## Sr15Sn(CN2)16 [R3m]
B3LYP results
net magnetic moment: 0.0 μB/atom

## In11S16 [P-4m2]
r²SCAN+rVV10 results
net magnetic moment: 0.0 μB/atom

## Rh2Co3Ni [P3m1]
rev-vdW-DF2 results
net magnetic moment: 1.0 μB/atom

## Bi2Co2O7 [Fd-3m]
r²SCAN results
net magnetic moment: 0.2 μB/atom

## Ru5ZnAl6 [Immm]
r²SCAN results
net magnetic moment: 0.0 μB/atom

## Mn4PdNi5 [Pmmm]
BEEF-vdW results
net magnetic moment: 1.8 μB/atom

## Cu2Mg3(AsO4)3 [C2/c]
r²SCAN+U results
net magnetic moment: 0.0 μB/atom

## Fe3Ir4Si [I4/mmm]
r²SCAN results
net magnetic moment: 0.0 μB/atom

## YSc2Au2 [P4/mbm]
r²SCAN results
net magnetic moment: 0.1 μB/atom

## VSi3C4 [Cm]
GGA-PBEsol results
net magnetic moment: 0.1 μB/atom

## Mn3Mo [Immm]
r²SCAN results
remark: doubtful
net magnetic moment: 2.0 μB/atom

## Tl2AgFeF6 [R-3]
r²SCAN+U results
net magnetic moment: 0.0 μB/atom

## Tl2MnCr3F12 [R-3m]
r²SCAN+U results
net magnetic moment: 0.3 μB/atom

## Tc3Se4F [P-1]
r²SCAN+rVV10 results
net magnetic moment: 0.0 μB/atom

## Mn3Ga2VO8 [C2/m]
PBE+U results
net magnetic moment: 0.3 μB/atom

## Fe2CoRhPd [I4mm]
r²SCAN results
net magnetic moment: 1.9 μB/atom

## Sc7Pt2S2 [Imm2]
r²SCAN results
net magnetic moment: 0.0 μB/atom

## YAu3S3 [R-3]
r²SCAN+rVV10 results
net magnetic moment: 0.0 μB/atom

## NaZr2N3 [P-3m1]
HSE results
net magnetic moment: 0.0 μB/atom

## TlPaO3 [Pm-3m]
r²SCAN+rVV10 results
net magnetic moment: 0.0 μB/atom

## Ca4H5(NH)(NH2) [Pmc21]
r²SCAN results
net magnetic moment: 0.0 μB/atom

## V2SnC [R-3m]
r²SCAN results
net magnetic moment: 0.0 μB/atom

## VFeCoGa [F-43m], under biaxial strain of +0.8% in the (001) plane
SCAN results
remark: doubtful
net magnetic moment: 0.3 μB/atom

## Na2NpO3 [C2/m]
r²SCAN results
net magnetic moment: 0.0 μB/atom